Simulation summary

We ran r²SCAN+U on Ba3Cr2NpO9 (space group P-3m1) and found that its minimum chromium–oxygen bond distance d_min is 1.98 Å, its minimum neptunium–oxygen bond distance d_min is 2.07 Å and its minimum barium–oxygen bond distance d_min is 2.76 Å.
When F8Sr2Y (space group P-1) is calculated with r2SCAN meta-GGA, the F–F nearest-neighbor distance is 2.00 Å, the minimum yttrium–fluorine bond distance d_min is 2.21 Å and the minimum strontium–fluorine bond distance d_min is 2.44 Å.